According to GGA-PBEsol, La2ScFeO6 (P4/mmm) (remark: another spin order may be lower) has a magnetic moment of 2.33 μB/formula unit.